Calculated properties

[r2SCAN+U and HSE06] Mg5VO6 (space group C2/m): static dielectric constant κ = 9.5
[r2SCAN] HfRhIr (space group P63/mmc): Hf–Rh nearest-neighbor distance = 2.58 Å, distance between nearest iridium atoms = 2.74 Å